First-principles data

At the DFT-r2SCAN level, potassium metavanadate (space group Pbcm, no. 57) shows a self-trapping energy of the electron polaron of 0.69 eV and an electron polaron level below the CBM of 1.67 eV.
According to DFT-r2SCAN, Ti3GeO8 (space group Cmmm) has a self-trapping energy of the electron polaron of 0.11 eV, an electron polaron level below the CBM of 0.78 eV and an electron self-trapping energy at a metal or metalloid site of 0.11 eV.
At the DFT-r2SCAN level, lanthanum tantalate (space group P2/c, no. 13) shows a self-trapping energy of the electron polaron of 0.48 eV, an electron polaron level below the CBM of 1.37 eV and a Ta-centered electron polaron level depth of 1.37 eV.